Simulation summary

Crystal & Space group & Theory & Remark & Result \\
\hline
Rb2Se3 & Cmc21, No. 36 & r2SCAN+rVV10 & - & net magnetic moment 0.00 μB per formula unit \\
RbAg2AsS4 & I-42m, No. 121 & DFT (r2SCAN) & - & net magnetic moment per formula unit 0.00 μB \\
Ca4Ru2O9 & P21/c, No. 14 & DFT (r2SCAN) & - & total magnetic moment 0.00 μB/formula unit \\
Ba3VRhO6 & C2/c, No. 15 & PBE+U & another spin order may be lower & total magnetic moment 2.00 μB per formula unit \\
Ca2VO4 & I4/mmm, No. 139 & PBEsol+SOC & other calculations of this phase find no net moment & net magnetic moment 0.78 μB per formula unit \\
CaBN & Cmcm & DFT (r2SCAN) & - & net moment 0.00 μB/formula unit \\
RbCu4Se3 & Cmcm, No. 63 & r2SCAN+rVV10 & - & total magnetic moment per formula unit 0.00 μB \\
NaCu5Cd2Ga4 & P4/mbm, No. 127 & DFT (r2SCAN) & - & net moment 0.00 μB/formula unit \\
Sc2Mn2Fe3CoC2 & Fmmm & HSE12 & another spin order may be lower & total spin moment 15.01 μB per formula unit \\
MnIrPtAu & Pmmm, No. 47 & hybrid DFT (HSE06) & - & net magnetic moment 0.00 μB/formula unit \\
MgAl6Te2 & P-4m2, No. 115 & DFT (PBEsol) & - & magnetic moment 0.00 μB per formula unit \\
β-iron monoboride & Pnma, No. 62 & rev-vdW-DF2 & - & net magnetic moment 1.15 μB/formula unit \\
VSbO2Se2 & Cmmm, No. 65 & DFT (PBEsol) & - & magnetic moment per formula unit 0.00 μB \\
CrSi2 (chromium disilicide) & Fm-3m, No. 225 & DFT (PBEsol) & another spin order may be lower & total spin moment per formula unit 2.36 μB \\
Li2BaI4 & Cccm, No. 66 & DFT (r2SCAN) & - & magnetic moment 0.00 μB per formula unit \\
HfNbP & P-62m & DFT (r2SCAN) & - & net moment 0.00 μB per formula unit \\
HfTi2AlC2 & P63/mmc, No. 194 & DFT (r2SCAN) & - & net moment 0.00 μB per formula unit \\
Li2Cu2HfSe4 & P-42m & DFT (PBE) & - & net magnetic moment per formula unit 0.00 μB \\
HfVSe4 & C2/m, No. 12 & PBE+D3(BJ) & - & total spin moment 1.13 μB/formula unit \\
ScFeSi2 & Cmce, No. 64 & DFT (r2SCAN) & the magnetic order is undecided & magnetic moment 0.0 μB/formula unit \\
NaN3 (sodium azide) & C2/m, No. 12 & DFT (r2SCAN) & - & net moment per formula unit 0.00 μB \\
Au2RuO5 & Pmmm, No. 47 & DFT (r2SCAN) & - & magnetic moment 0.00 μB per formula unit \\
CdMnO2 & Cm & DFT (PBE) & another spin order may be lower & total spin moment 4.87 μB per formula unit \\
SrSnSe2 & P4/nmm, No. 129 & optB86b-vdW & - & net moment per formula unit 0.00 μB \\
Ba2NiF6 & I4/mmm, No. 139 & DFT (r2SCAN) & other calculations of this phase find no net moment & total spin moment 2.00 μB/formula unit \\
ScZr3C3 & C2/m, No. 12 & r2SCAN+rVV10 & - & total magnetic moment 0.00 μB/formula unit \\
Rb2SnSi3O9 & P63/m, No. 176 & hybrid DFT (HSE06) & - & net moment 0.00 μB per formula unit \\
NbFe4 & I4/mmm & SCAN & another spin order may be lower & magnetic moment 8.73 μB/formula unit \\
Cu2NpO4 & C2/m, No. 12 & DFT (r2SCAN) & - & total spin moment 1.00 μB/formula unit \\
Al3CrO6 & R3, No. 146 & DFT (r2SCAN) & - & total magnetic moment 0.00 μB per formula unit \\
ZrTa3O6 & R-3 & DFT (r2SCAN) & - & net magnetic moment per formula unit 0.00 μB \\
Ca3Mg2As2S2 & R-3m, No. 166 & DFT (r2SCAN) & - & total spin moment per formula unit 0.00 μB \\